CoCuMo (P2$_1$/m) / GGA-PBEsol / volumetric mass density 9.957 g/cm³ / mean nearest-neighbour distance 2.448 Å / unit cell dimension a 4.405 Å / unit cell dimension b 4.197 Å / cell length c 4.443 Å / lattice angle β of the conventional cell 117.5 degrees